Calculated properties

Formula & Symmetry & Case & Method & Remark & Result \\
\hline
rhombohedral Sr$_{3}$Sc$_{4}$O$_{9}$ & R-3, No. 148 & - & r2SCAN meta-GGA & - & minimum optical phonon frequency ω$_{min}$ at the Γ point (imaginary modes negative) -122.8 cm⁻¹ \\
rhombohedral GePbC$_{3}$ & R-3m, No. 166 & - & rVV10 & - & minimum optical phonon frequency ω$_{min}$ at the Γ point (imaginary modes negative) -126.5 cm⁻¹ \\
In3Al2P3As2 & Imm2 & -2% biaxial strain in the (001) plane & HSE06 hybrid DFT & - & minimum optical phonon frequency ω$_{min}$ at the Γ point (imaginary modes negative) 48.22 cm⁻¹ \\
orthorhombic MgZrCo & Cmcm, No. 63 & at a pressure of 6 GPa & PET-OMat-S (machine-learned potential) & - & minimum optical phonon frequency ω$_{min}$ at the Γ point (imaginary modes negative) 96.30 cm⁻¹ \\
hexagonal TaNbCN & P-6m2, No. 187 & - & DFT (PBEsol) & - & minimum optical phonon frequency ω$_{min}$ at the Γ point (imaginary modes negative) 87.78 cm⁻¹; phonon resistivity ρ$_{ph}$ perpendicular to c at room temperature 20.09 μΩ cm; phonon-limited resistivity along the c axis at room temperature 60.72 μΩ cm; electron-phonon coupling constant λ 0.451; electron mean free path (EMFP) at room temperature 4.789 nm \\
orthorhombic CsBi$_{2}$F$_{7}$ & Cmmm, No. 65 & uniaxial strain ε = +0.75% along [001] & r2SCAN meta-GGA & - & minimum optical phonon frequency ω$_{min}$ at the Γ point (imaginary modes negative) -83.65 cm⁻¹ \\
orthorhombic La$_{2}$PtGe & Amm2, No. 38 & - & HSE06 hybrid DFT & - & minimum optical phonon frequency ω$_{min}$ at the Γ point (imaginary modes negative) 65.18 cm⁻¹ \\
HfAu4Cd & C2/m & - & r2SCAN meta-GGA & - & minimum optical phonon frequency ω$_{min}$ at the Γ point (imaginary modes negative) 66.69 cm⁻¹ \\
Ga & R-3m & at 2 GPa & DFT (PBEsol) & - & minimum optical phonon frequency ω$_{min}$ at the Γ point (imaginary modes negative) 11.43 cm⁻¹ \\
Au3VTe4 & P-43m & - & HISS & - & minimum optical phonon frequency ω$_{min}$ at the Γ point (imaginary modes negative) 34.52 cm⁻¹ \\
trigonal NbWSSe$_{3}$ & P3m1, No. 156 & - & r2SCAN+D3(BJ) & - & minimum optical phonon frequency ω$_{min}$ at the Γ point (imaginary modes negative) 23.07 cm⁻¹ \\
orthorhombic Mg$_{3}$Y$_{6}$Al$_{2}$In & Immm, No. 71 & - & PET-OMat-S (machine-learned potential) & - & minimum optical phonon frequency ω$_{min}$ at the Γ point (imaginary modes negative) 55.38 cm⁻¹ \\
cubic TaNiGa & F-43m, No. 216 & (001) biaxial strain, ε = +1% & DFT (PBEsol) & - & minimum optical phonon frequency ω$_{min}$ at the Γ point (imaginary modes negative) 195.0 cm⁻¹ \\
3R-niobium(IV) sulfide & R3m, No. 160 & sheared by +1.5% between the [11-20] and [0001] axes & HSE06+D3(BJ) & - & minimum optical phonon frequency ω$_{min}$ at the Γ point (imaginary modes negative) 236.3 cm⁻¹ \\
tetragonal NaInSe$_{2}$ & I-42d, No. 122 & - & DFT (PBEsol) & - & minimum optical phonon frequency ω$_{min}$ at the Γ point (imaginary modes negative) 46.54 cm⁻¹; direction-averaged optical dielectric constant 5.453; long-wavelength index of refraction (isotropic average) 2.335 \\
CuSiO3 & Pmma & +3% uniaxial strain along [010] & PET-OMat-S+D3(BJ) (machine-learned potential) & not the ground state & minimum optical phonon frequency ω$_{min}$ at the Γ point (imaginary modes negative) 71.09 cm⁻¹ \\